Simulation summary

formula & symmetry & theory & result \\
\hline
TiTa3 & Cmcm, No. 63 & r2SCAN meta-GGA & unit cell volume 284.5 Å³; number of formula units Z 4; volume per atom 17.78 Å³ \\
RhPdCuAl & F-43m, No. 216 & PET-OMAD-S (machine-learned potential) & unit cell volume 208.7 Å³; number of formula units Z 4 \\